r2SCAN+rVV10 gives Nb₉O₂₁(AsO₄) in I4̄, #82 a magnetic moment of 0.0 μ_B/atom.
r2SCAN meta-GGA gives (N₂H₆)(AsF₃)F₂ in Pnn2, #34 a magnetic moment of 0.0 μ_B/atom.
r2SCAN meta-GGA predicts that CsGdMgS₃ in Cmcm, #63 has a magnetic moment of 0.0 μ_B/atom.
r2SCAN+U+rVV10 predicts that Fe₃Sb₇O₁₄Br₂ in R3, #146 (remark: the magnetic order is undecided) has a magnetic moment of 0.2 μ_B/atom.
r2SCAN+rVV10 predicts that MnCoZn₂ in I4/mmm, #139 (under an applied pressure of 3 GPa) has a magnetic moment of 1.2 μ_B/atom.
r2SCAN meta-GGA gives La₅Ir₂O₁₂ in C2/m, #12 a magnetic moment of 0.0 μ_B/atom.
DFT (PBEsol) gives IrCo in R3̄m, #166 a magnetic moment of 0.8 μ_B/atom.
mBEEF gives elpasolite Cs₂NaFeCl₆ (shear strain of +2.25% between the [001] and [110] directions) a magnetic moment of 0.5 μ_B/atom.
r2SCAN meta-GGA predicts that Na₃Mn₂USe₆ in C2/m, #12 has a magnetic moment of 0.9 μ_B/atom.
r2SCAN meta-GGA gives CrRh8 in I4/mmm a magnetic moment of 0.0 μ_B/atom.
rev-vdW-DF2 gives InSiTe₃ in P3̄1m, #162 a magnetic moment of 0.0 μ_B/atom.
r2SCAN meta-GGA gives Sc₅Sb₄Se in Immm, #71 a magnetic moment of 0.0 μ_B/atom.
DFT (PBEsol) predicts that Mn₃Fe₂RuNi₃Ga₃ in Imm2, #44 has a magnetic moment of 1.0 μ_B/atom.
r2SCAN meta-GGA gives NiRh₁₈Zn₁₀B₈ in P4/mbm, #127 a magnetic moment of 0.0 μ_B/atom.
r2SCAN+U predicts that La₂NiIrO₆ in P1̄, #2 has a magnetic moment of 0.0 μ_B/atom.
rev-vdW-DF2 gives SiS2 in P21/c a magnetic moment of 0.0 μ_B/atom.
r2SCAN meta-GGA gives Hf₆Fe₁₆Si₇ in Fm3̄m, #225 a magnetic moment of 0.0 μ_B/atom.
HSE06 hybrid DFT gives NaDyO₂ in R3̄m, #166 a magnetic moment of 1.2 μ_B/atom.
r2SCAN meta-GGA predicts that Ti₆MoFe₅ in Immm, #71 has a magnetic moment of 0.2 μ_B/atom.